Computed values

According to r2SCAN+U+rVV10, C10H22CoN4O16P4 (P-1, #2) has a formation energy per atom of -0.91 eV/atom. At the r2SCAN-L level, NbCu (P4/mmm, #123) shows a formation energy per atom of 0.09 eV/atom. According to r2SCAN+U, TlPu2Br6 (P-31m, #162) has a formation energy per atom of -1.77 eV/atom. According to r2SCAN+rVV10, K2CaHgSbAs (Pmc21, #26) has a formation energy per atom of -0.71 eV/atom. According to r²SCAN, Y2MnNiGe4 (Amm2) has a formation energy per atom of -0.59 eV/atom. According to SCAN, CaPtSe3 (P63/mmc, #194) (remark: doubtful: it includes the strain energy of another functional's geometry) has a formation energy per atom of -0.81 eV/atom. At the r²SCAN level, NiGa2 (Fm-3m) shows a formation energy per atom of -0.32 eV/atom. At the r2SCAN+rVV10 level, AgCoS2 (R-3m, #166) shows a formation energy per atom of -0.41 eV/atom. At the r²SCAN level, Sr3ZnTc2O9 (P-3m1, #164) shows a formation energy per atom of -2.35 eV/atom. According to PBEsol, Cu3In2 (Fddd, #70) has a formation energy per atom of 0.17 eV/atom. At the r2SCAN+rVV10 level, Y6SiAs2Te3 (C2/m) shows a formation energy per atom of -1.64 eV/atom. According to r²SCAN, Y3Al3O8(CO3) (P63/mcm) (no spin) has a formation energy per atom of -3.09 eV/atom.